r²SCAN+rVV10 run on cubic LaH₂(110)/cubic AlAs(110) stack (remark: this method failed a lab check: work of separation) finished: work of separation = 1.74 J/m²
r²SCAN+SOC run on K₃BP₂ (C2/c), conduction electrons finished: Seebeck coefficient at 600 K (doping 1e+18 per cm³) = -627 μV/K, Seebeck coefficient at 600 K (doping 1e+19 per cm³) = -430 μV/K, Seebeck coefficient at 600 K (doping 1e+20 per cm³) = -238 μV/K
HSE06 run on ordered In₀.₂₅Al₀.₇₅As₀.₈₇₅Sb₀.₁₂₅ (P3m1) (remark: doubtful: it includes the strain energy of another functional's geometry) finished: energy of formation = -0.49 eV/atom
r2SCAN run on ordered Cd₀.₅Zn₀.₅O (Cm) finished: hole mass (along b) = 0.59 m_e, hole mass (at 4° from a) = 4.0 m_e, hole mass (at 4° from the normal to the ab plane) = 10 m_e
PBEsol run on LuFe₂O₄ (R3̄m) finished: spin moment of Fe = 3.29 μB
r²SCAN+SOC run on Ba₂AsBr (R3̄m) finished: valence spin splitting = 0.00 meV, valence spin splitting coefficient α = 0.00 eV Å, conduction spin splitting = 0.00 meV, conduction spin splitting coefficient α = 0.00 eV Å
r2SCAN run on B₆Sb (P3̄m1) finished: bulk modulus = 42 GPa
r2SCAN run on Ni₇PdCu₄Sn₄ (Pmmm) finished: energy of formation = -0.07 eV/atom
r2SCAN run on Hf₂S (P3̄m1) finished: absorption of a small sphere in water (400 to 700 nm) = 13 μm²/μm³, absorption of a small sphere in water (700 to 1350 nm) = 5.0 μm²/μm³
r²SCAN+rVV10 run on Al₂Te₃ (Cc) finished: electrons per atom (filled shells, Al 3p) = 1.8, electrons per atom (filled shells, Te 5s) = 1.7, band centre from the valence band top (filled shells, Te 5s) = -11.05 eV, electrons per atom (filled shells, Te 5p) = 4.4, band centre from the valence band top (filled shells, Te 5p) = -2.53 eV
r²SCAN+rVV10 run on C₈H₄K₂O₄ (P2₁/c) finished: elastic constant (C46) = -1.8 GPa
r²SCAN+rVV10 run on non-crystalline HfLaOx (Hf:La = 80:20) (remark: a learned potential made the glass; this method failed its lab check; its conductivities tend to be low) finished: Allen-Feldman thermal conductivity at 300 K = 0.796 W/(m K), thermal diffusivity at 300 K = 0.329 mm²/s